* Cs3Ba2UTe6 (space group C2/m): r2SCAN+rVV10 electron effective mass for density of states calculations 4.0 m_0, effective density of states in the conduction band at room temperature 2e+20 per cm³, ΔE to next CB (same spin) 0.01 eV, hole effective mass m$_{p}$* 2.3 m_0, m*$_{DOS}$,h 4.1 m_0, effective density of states at the valence band edge at room temperature 2.1e+20 per cm³